Simulation summary

formula & symmetry & theory & remark & result \\
\hline
AgPtRhO$_{4}$ & Imma & r2SCAN & - & unit cell volume (Z = 4) 351.1 Å³; volume per atom 12.54 Å³ \\
BaCu8As4 & I4/m & r2SCAN & - & unit cell volume 428.5 Å³; number of atoms in the cell 26; volume per atom 16.48 Å³ \\
Ce$_{2}$InO$_{2}$ & I4/mmm & SevenNet-0 (machine-learned potential) & - & unit cell volume (Z = 2) 211.2 Å³; volume per atom 21.12 Å³ \\
Cs2Ag2SeTe & P4mm & vdW-DF & - & unit cell volume (6 atoms) 211.4 Å³ \\
Ta$_{2}$W$_{2}$Mo & Fmm2 & MACE-MPA-0 (machine-learned potential) & - & unit cell volume (20 atoms) 336.4 Å³; volume per atom 16.82 Å³ \\
K$_{3}$TbY$_{2}$S$_{6}$ & C2/m & r²SCAN+rVV10 & - & unit cell volume (Z = 2) 613.2 Å³; volume per atom 25.55 Å³ \\
S$_2$SbSnY$_4$ & P2/m & r²SCAN+SOC & - & unit cell volume 204.7 Å³; number of atoms in the cell 8; volume per atom 25.59 Å³ \\
CdHg$_{2}$S$_{2}$Se & C2 & r²SCAN+rVV10 & - & unit cell volume 291.4 Å³; number of formula units Z 2 \\
YNiPd & Imma & r2SCAN & - & unit cell volume 202.7 Å³; number of atoms in the cell 12 \\
AgCuHgSiTe$_{4}$ & I$\bar{4}$ & HSEsol & - & unit cell volume (16 atoms) 459.4 Å³ \\
Ba3LaO4 & C2/m & r2SCAN & - & unit cell volume 323.7 Å³; number of formula units Z 2; volume per atom 20.23 Å³ \\
Ce$_{2}$ZrO$_{6}$ & P$\bar{3}$m1 & BLYP+U & - & unit cell volume (Z = 1) 120.9 Å³ \\
ordered Sn$_{0.3}$Ge$_{0.6}$Si$_{0.1}$ & R3m & HSE06 & - & unit cell volume (hexagonal axes, 30 atoms) 782.7 Å³; volume per atom 26.09 Å³ \\
EuAg4Sb2 & R-3m & r2SCAN & - & unit cell volume (hexagonal axes) 478.0 Å³; number of atoms in the cell 21; volume per atom 22.76 Å³ \\
Mg$_{4}$SiGe & P4/mmm & PBEsol & - & unit cell volume 127.5 Å³; number of formula units Z 1; volume per atom 21.25 Å³ \\
LaAu & Pnma & PBE & - & unit cell volume 223.3 Å³; number of formula units Z 4; volume per atom 27.91 Å³ \\
Sb$_{3}$AsNb$_{4}$O$_{16}$ & P1 & PBEsol & - & unit cell volume 322.6 Å³; number of formula units Z 1 \\
Mn$_{4}$Rh$_{4}$Bi$_{3}$Sb & P$\bar{4}$3m & HSE03 & - & unit cell volume 243.7 Å³; number of atoms in the cell 12 \\
Ru$_{7}$Al$_{2}$ & P$\bar{3}$m1 & r2SCAN & doubtful & unit cell volume 124.5 Å³; number of atoms in the cell 9 \\
TaMn$_{2}$B$_{4}$ & Immm & r2SCAN & - & unit cell volume (14 atoms) 123.3 Å³ \\
VMnB$_{8}$ & P2$_{1}$2$_{1}$2 & PBE & - & unit cell volume 149.4 Å³; number of formula units Z 2 \\
Na$_{2}$Cu(AsO$_{4}$)(CO$_{3}$) & P2$_{1}$/m & r2SCAN & - & unit cell volume (Z = 2) 306.2 Å³ \\
BaCuF$_{4}$ & Cmc2$_{1}$ & PBEsol & - & unit cell volume (24 atoms) 338.2 Å³ \\
Hg$_{2}$Cd$_{2}$ZnSe$_{5}$ & C2 & HSEsol & - & unit cell volume (20 atoms) 536.8 Å³ \\